Compound & Space group & Functional & Heat of formation [eV/atom] & experiment \\
\hline
MnRhNiGa & Pmmm & SevenNet-0 (machine-learned potential) & -0.36 & - \\
Sr$_2$PdCu$_3$Ge$_4$ & P-4m2, #115 & DFT-r2SCAN & -0.44 & - \\
Ca3Ag3AsP2 & P-62m & DFT-r2SCAN & -0.89 & - \\
Ba$_3$La$_6$CoIr$_2$ & P-31m, #162 & MACE-MPA-0 (machine-learned potential) & -0.34 & - \\
NaCl-type ytterbium(II) sulfide & - & r2SCAN+rVV10 & -2.51 & formation enthalpy = -97.9 kcal/mol, or -2.12 eV/atom (298 K) \\
K$_2$SrPbSn$_2$O$_7$ & P3, #143 & DFT-PBEsol & -1.66 & - \\
magnesium monosulfide & R3m, #160 & HSE06+D3 & -1.66 & MgS (Fm-3m): formation enthalpy = -346 kJ/mol, or -1.793 eV/atom (298.15 K) \\
Ba$_2$La$_2$MgZr$_3$O$_{12}$ & P1, #1 & DFT-r2SCAN & -3.57 & - \\